LDA predicts that SrZrFe4Ge4 [C2/m] (no spin) (remark: doubtful: it includes the strain energy of another functional's geometry) has an energy relative to the ferromagnetic start of 43.30 meV per Fe atom.